DFT results

Compound; Space group; Method; Result
monoclinic Pd1 Se3 Sn1; C2/m; r2SCAN+rVV10; "unit cell volume (Z = 4) 529.2 Å³; volume per atom 26.46 Å³"
tetragonal Ag1 Hg2 In1 Se4; I-42m; PBEsol; "volume of the unit cell (Z = 2) 448.9 Å³; volume per atom 28.05 Å³"
tetragonal Bi1 Br1 Pt1; P4/nmm; r2SCAN+rVV10; "unit cell volume 150.9 Å³; number of atoms in the cell 6"
Mn2B3; Cmcm; r2SCAN+rVV10; "unit-cell volume 158.6 Å³; number of atoms in the cell 20"
cubic Al4 As3 Sb1; P-43m; BLYP; "cell volume 209.6 Å³; number of formula units Z 1; volume per atom 26.20 Å³"
orthorhombic Ni4 Si4 Zr3; Immm; r2SCAN; unit cell volume (Z = 2) 311.5 Å³
tetragonal Hf2 K1 La1 O6; P4/mmm; revTPSS; "conventional cell volume 138.2 Å³; number of formula units Z 1"
Ti3Ge; Pm-3n; mBEEF; "conventional cell volume (Z = 2) 125.9 Å³; volume per atom 15.74 Å³"
MgAgLa4HgSn; Pmmm; PBEsol; "conventional cell volume (8 atoms) 227.5 Å³; volume per atom 28.44 Å³"
K2Au2SnS4; P-1; vdW-DF2; "volume of the conventional unit cell 535.1 Å³; number of formula units Z 2"
BaTa2F11; Ibam; r2SCAN; unit-cell volume (56 atoms) 944.2 Å³
orthorhombic Mg1 O4 Sn3; Pmm2; rev-vdW-DF2; "unit-cell volume 143.0 Å³; number of atoms in the cell 8"